{"formula": "Ta5Nb3", "sg": "Im-3m, cubic", "xc": "r²SCAN+D3(BJ)+SOC", "V/N [Å³/atom]": 18}